Simulation summary

At the DFT (r2SCAN) level, LiHS (Cmc2₁) shows a unit-cell volume of 183.0 Å³, a number of atoms in the cell of 12 and a volume per atom of 15.25 Å³. According to DFT (r2SCAN), Cu2CdO4 (I41/amd) has a cell volume V of 342.7 Å³, a number of formula units Z of 4 and a volume per atom of 12.24 Å³. At the DFT-LDA level, TaSe2 (C2/m) shows a unit-cell volume (Z = 6) of 368.5 Å³. At the rigid-ion Morse (force field) level, SiGe3O8 (P-4m2) shows a conventional cell volume of 237.8 Å³ and a number of formula units Z of 1. According to MACE-MPA-0 (machine-learned potential), Pb₄CdTe₅ (Immm) has a conventional cell volume of 680.7 Å³, a number of formula units Z of 2 and a volume per atom of 34.04 Å³. At the CHGNet 0.3.0 (machine-learned potential) level, hcp Hf (P6₃/mmc) shows a unit-cell volume (2 atoms) of 44.75 Å³. At the DFT (r2SCAN) level, MnFe₃PtNi (Pmm2) (remark: doubtful) shows a volume of the conventional unit cell of 77.38 Å³ and a number of atoms in the cell of 6. According to PET-OMAD-S (machine-learned potential), Ga2O3 (Cmc21) has a cell volume V of 287.9 Å³ and a number of atoms in the cell of 20. At the DFT (r2SCAN) level, RhPd₃Sn₄ (Pm) shows a cell volume (Z = 1) of 153.2 Å³. According to DFT (PBEsol), Ba3Mg2Zn (P4/mmm) has a cell volume (Z = 1) of 218.4 Å³. According to DFT (r2SCAN), Ca₅MnSe₆ (C2/m) has a volume of the unit cell of 605.4 Å³, a number of formula units Z of 2 and a volume per atom of 25.23 Å³. According to DFT (r2SCAN), Cu₂HfGa (Fm3̄m) has a unit cell volume of 230.6 Å³ and a number of formula units Z of 4. At the DFT (r2SCAN) level, As₂P₂Te (P2₁) shows a unit-cell volume (10 atoms) of 279.2 Å³. According to SevenNet-l3i5 (machine-learned potential), paraelectric LiTaO₃ has a cell volume V (hexagonal axes, 30 atoms) of 329.7 Å³. According to hybrid DFT (HSE06), Cd₃ZnSe₄ (I4̄2m) has a unit cell volume of 438.5 Å³, a number of formula units Z of 2 and a volume per atom of 27.41 Å³. According to DFT (r2SCAN), trigonal Te has a cell volume V (3 atoms) of 108.6 Å³. At the r2SCAN+rVV10 level, C₁₈H₁₀N₄O₄Zn (P1̄) shows a unit cell volume (74 atoms) of 734.1 Å³. According to DFT (PBE), Li₂BrCl (P4/mmm) has a conventional cell volume of 76.33 Å³ and a number of formula units Z of 1. According to DFT (PBEsol), TiNi₂Si₂ (I4/mmm) has a unit cell volume (Z = 2) of 126.2 Å³. According to DFT (r2SCAN), Hf₅TiN₆ (C2/m) has a unit cell volume of 271.0 Å³, a number of atoms in the cell of 24 and a volume per atom of 11.29 Å³. At the DFT (r2SCAN) level, L12 TiPd3 (Pm-3m) shows a volume of the conventional unit cell of 59.00 Å³ and a number of atoms in the cell of 4. According to r2SCAN+rVV10, Zr(NH2)2F2 (C2/m) has a unit cell volume (Z = 2) of 178.0 Å³. According to DFT-LDA, WIrGe (F-43m) has a cell volume V of 202.4 Å³ and a number of atoms in the cell of 12. According to DFT (r2SCAN), BaMgZnGa₂ (I4̄m2) has a cell volume V of 237.2 Å³ and a number of formula units Z of 2. According to DFT (PBE), InAlO₃ (P6₃/mmc) has a cell volume V of 112.5 Å³ and a number of atoms in the cell of 10. According to SCAN, CaMnF₆ (P312) has a unit cell volume (Z = 1) of 107.8 Å³. According to DFT (r2SCAN), Ag₄AlGa₃Te₈ (P1) has a volume of the conventional unit cell of 480.6 Å³ and a number of atoms in the cell of 16. At the PET-OMat-S+D3(BJ) (machine-learned potential) level, Mg₂HfO₄ (C2/m) shows a unit-cell volume of 179.0 Å³ and a number of atoms in the cell of 14. At the DFT-LDA level, Sn₃C₆Si (R3m) shows a volume of the unit cell (hexagonal axes) of 385.4 Å³ and a number of formula units Z of 3. According to r2SCAN+rVV10, Ta₅W₄ (I4/mmm) has a unit-cell volume of 303.1 Å³ and a number of atoms in the cell of 18. At the DFT (PBE) level, HfGa₂ (P6/mmm) shows a cell volume V of 52.44 Å³ and a number of formula units Z of 1. According to PET-OMat-S (machine-learned potential), SrCa₂Zn₉ (R3̄m) has a volume of the conventional unit cell (hexagonal axes, 36 atoms) of 711.2 Å³.